[r2SCAN] YTiSn (space group P4/nmm): (ρλ)_c = 37.46 10⁻¹⁶ Ω m², Poisson's ratio (Hill) = 0.275
[LDA] LiScIrAs (space group F-43m): cell volume per atom = 14.2 Å³ per atom
[r2SCAN] CsNaHg₂P₂ (space group Ibam): calculated density = 5.33 g/cm^3, energy above the convex hull of competing phases = 100 meV/atom, cohesive energy Ec = 1.90 eV per atom
[HSE06] MoO₂(TeO₃) (space group P2₁): calculated direct gap Eg^dir = 3.79 eV
[PBEsol] AlBN₂ (space group R3m), (112̄0) biaxial strain, ε = -2%: K0 = 278 GPa
[r2SCAN+rVV10] BaTeCl₆ (space group P6₃/m): net magnetization = 0.00 μB per atom
[rVV10] TaWS₂Se₂ (space group P3m1), (0001) biaxial strain, ε = -0.75%: strain energy per atom = 1.659 meV/atom, average in-plane stress (σxx + σyy)/2 (tensile > 0) = -1.711 GPa
[PBE+U] Sr₂La₂Fe₄O₁₁ (space group Amm2): formation energy = -2.54 eV per atom
[r2SCAN] half-Heusler VFeSb: calculated density = 7.56 g/cm^3, cohesive energy Ec = 4.09 eV per atom, electronic DOS g(EF) = 0.22 per eV per atom
[r2SCAN+rVV10] HClO (space group Cmc21): cell volume per atom = 14.6 Å³ per atom
[r2SCAN] Ca2RhH6 (space group Fm-3m): ρ(300 K) for 8 nm × 8 nm wire from r2SCAN = 45.0 μΩ-cm
[EAM (force field)] TiCu2Al (space group P4mm) (remark: doubtful: it relaxed to a cell whose proportions differ from the given one's by over 8%): wavenumber of the lowest-lying optical phonon at the Brillouin zone centre (negative if imaginary) = 151.5 cm^-1